With r2SCAN meta-GGA, we obtain for Pd₃NiSi₈ [Pm-3m] a mean linear thermal expansion coefficient at 300 K of 10.57 10⁻⁶/K, a mean Grüneisen parameter at 300 K of 1.822, a heat capacity at constant pressure at 300 K of 274.4 J/(mol K) and an entropy at 298.15 K of 320.0 J/(mol K). Calculations on Ru₅Hf₂B₂As [P4/mbm] with r2SCAN meta-GGA yield an energy above hull of 0.0 meV/atom, a cohesive energy of 6.65 eV/atom, a states at Fermi level of 0.30 per eV per atom, an unenhanced Sommerfeld coefficient of 7.0 mJ/(mol K²), a density of 12.1 g/cm³ and a formation energy with spin-orbit coupling of -0.709 eV/atom.